DFT results

Mg3SSe2 [P3m1] / GGA-PBEsol / cell volume 149.3 Å³ / number of atoms in the cell 6
RhNiCu [P3m1] / GGA-PBEsol / unit cell volume (Z = 1) 35.94 Å³